DFT results

Q: What does r2SCAN+rVV10 give for Se2Si (I-42d)?
A: The rate of change of the band gap with pressure is -95.5 meV/GPa, the calculated V(dE_g/dV) is 2.52 eV, the calculated direct-gap volume deformation potential a_V is 5.59 eV and the K is 26.4 GPa.

Task: estimate the r2SCAN+rVV10 result for AlLa2Se (Cmcm).
Answer: occupation n_5d per La atom 2.1, occupied La 5d band center relative to the Fermi level -2.04 eV, occupation n_4f per La atom 0.1, occupied La 4f band center relative to the Fermi level -1.88 eV, occupation n_3p per Al atom 2.3 and occupied Al 3p band center relative to the Fermi level -1.33 eV

Task: estimate the r2SCAN+rVV10 result for O4SnV(201) surface (Cmmm).
Answer: work function Φ 4.8 eV

Q: What does DFT (r2SCAN) give for a complex of Si on the Hf site and Sr on the Hf site in monoclinic HfO2?
A: The metastable (-/2-) thermodynamic transition level above the valence band edge is 0.90 eV and the metastable (2-/3-) thermodynamic transition level above the valence band edge is 4.69 eV.

Q: What does r2SCAN+rVV10 give for Sr6IrZn (C2/m)?
A: The real dielectric function ε_1(633 nm) is -6.0 and the ε_2 at 633 nm is 7.7.

Task: estimate the r2SCAN+rVV10 result for Au2Bi3 (C2/c).
Answer: reflectance at a wavelength of 450 nm 69 %, reflectance at a wavelength of 550 nm 74 %, reflectance at a wavelength of 633 nm 77 % and reflectance at a wavelength of 650 nm 77 %

Task: estimate the r2SCAN with HSE06 band edges result for a native O interstitial in Ba4O10Ti3 (Fmm2) (under the most favorable growth conditions for the defect).
Answer: E_form (E_F at midgap) 2.01 eV

Task: estimate the r2SCAN, from the optical spectrum result for Au2InLi4Sn (R3m).
Answer: intraband plasma energy ħω_p 6.62 eV

Q: What does MACE-MPA-0 (machine-learned potential) give for PbSSeSn (P2/m)?
A: The cell volume per atom is 28 A^3/atom.

Q: What does DFT (r2SCAN) give for Ni3OPt (Pm-3m)?
A: The imaginary part of the interband dielectric function at 3 eV is 12 and the imaginary part of the interband dielectric function at 5 eV is 6.0.

Task: estimate the DFT (r2SCAN) result for Ga2Mg8Ru (C2/m).
Answer: C_abs/V of a small sphere in water (400–700 nm) 11 μm²/μm³ and C_abs/V of a small sphere in water (700–1350 nm) 4.5 μm²/μm³

Task: estimate the DFT (r2SCAN) result for Ir3Ti5 (P4/mmm).
Answer: transport spin polarization (negative if minority spins dominate) 0.00 %, ω_p,min over all directions 1.90 eV, max. eigenvalue of the ω_p tensor 3.43 eV, ρλ product 18.5 10⁻¹⁶ Ω m², best-axis ρλ product 14.6 10⁻¹⁶ Ω m² and highest ρλ among the transport axes 39.7 10⁻¹⁶ Ω m²